Crystal  Symmetry  System  Method  Remark  Result
Au2Cu2SnSb  I4mm  (100) surface, 8.3 Å film  PBEsol  -  specific surface energy 0.9 J/m2
NbN  Fm-3m  dilute Pt solute  r2SCAN  it replaces N; with a chemical potential of -1.78 eV for the replaced atom  solution energy relative to the elemental solute 2.67 eV
CsBa2US5  Immm  -  HSE06  -  calculated energy gap 2.2 eV
YPSe  Pnma  -  r2SCAN  -  B/G ratio 1.58; v_l 5.22 km s⁻¹; shear wave velocity 3.06 km s⁻¹; average acoustic velocity 3.39 km s⁻¹; θ_D 362 K; minimum lattice thermal conductivity κ_min 0.81 W/(m K)
HfRh₂Sn₂  Pmmn  -  r2SCAN  -  EFG tensor eigenvalue V_zz for Hf -16.9 ×10²¹ V/m²; (V_xx − V_yy)/V_zz at the Hf site 0.71; size of the Hf NMR quadrupolar coupling C_Q 1375 MHz; highest nuclear quadrupole resonance frequency of hafnium 279 MHz
Ca₂InSbP  P2₁/m  -  r2SCAN+rVV10  -  spectral reflectance R(λ) at 450 nm 36 %; spectral reflectance R(λ) at 550 nm 43 %; spectral reflectance R(λ) at 633 nm 50 %; spectral reflectance R(λ) at 650 nm 51 %
Ir₄PtIn₅  P4/mmm  -  r2SCAN  -  ε_2^inter(3 eV) 12; ε_2^inter(5 eV) 7.4
Ba₅SnS₆  C2/m  -  r2SCAN+rVV10  -  B/G ratio 1.88; v_l 4.32 km s⁻¹; shear wave velocity 2.41 km s⁻¹; average acoustic velocity 2.69 km s⁻¹; θ_D 254 K; minimum lattice thermal conductivity κ_min 0.51 W/(m K)
La₃Y₁₃O₂₄  C2  positive charge carriers (holes)  r2SCAN with spin–orbit coupling  -  (S²σ/τ)_max at T = 300 K 6.1 ×10¹⁰ W/(m K² s); (S²σ/τ)_max at T = 600 K 6.9 ×10¹⁰ W/(m K² s); (S²σ/τ)_max at T = 900 K 7.8 ×10¹⁰ W/(m K² s)
CsCdP  P6₃/mmc  -  PBEsol  -  wavenumber of the lowest-lying optical phonon at the Brillouin zone centre (negative if imaginary) 41.72 1/cm
zinc-blende ZnPo  -  -  HSE06  -  bulk modulus K 41 GPa
Rb₂LiLa(BO₃)₂  P2₁/c  -  r2SCAN  -  elastic stiffness C44 17.3 GPa; elastic stiffness C55 26.0 GPa; elastic stiffness C66 25.3 GPa; elastic stiffness C15 1.2 GPa; elastic stiffness C25 -3.5 GPa; elastic stiffness C35 2.3 GPa